| Compound | Symmetry | Theory | Formation energy [eV/atom] |
|---|---|---|---|
| Sc2TiIn | No. 40 | r²SCAN | -0.3 |
| NiSnPoO | No. 129 | r2SCAN+rVV10 | -0.6 |